First-principles data

r²SCAN+rVV10 gives P2/c NiWO4(010) on P2/c MgWO4(010) a work of separation of 1.35 J/m², a shortest distance across of 2.21 Å and an interface dipole of 0.504 eV.

r²SCAN+rVV10 gives PrHg(110) deposited on PbTe(110) (remark: this method failed a lab check: work of separation) a work of separation of 1.29 J/m².

r²SCAN+rVV10 gives HfB2(0001) deposited on ilmenite-type CaSnO3(0001) (remark: this method failed a lab check: work of separation) a work of separation of 2.34 J/m².

r²SCAN+rVV10 gives MgBe2N2(10-11) deposited on CrN(100) a work of separation of 2.22 J/m², a shortest distance across of 1.74 Å and an interface dipole of -0.94 eV.

r²SCAN+rVV10 predicts that PtCoO2(0001) deposited on ThN(111), coincidence cell 2 has a work of separation of 6.66 J/m², a shortest distance across of 2.61 Å and a contact potential of 1.76 eV.

r²SCAN+rVV10 gives PbS(110) deposited on K3AuO(110) a work of separation of 0.75 J/m², a shortest distance across of 2.14 Å and an interface dipole of 2.38 eV.

r²SCAN+rVV10 predicts that LaS(100) deposited on CoPt(001) has a work of separation of 2.63 J/m², a shortest distance across of 2.81 Å and a contact potential of -3.27 eV.

r²SCAN+rVV10 gives InP(110) deposited on ferroelectric orthorhombic ZrO2(110) a work of separation of 0.831 J/m², a shortest distance across of 2.19 Å and an interface dipole of 1.22 eV.